We ran r2SCAN on SmNaSiO4 (Pnma) and found that its energy separation between the two highest valence bands is 0.00 eV.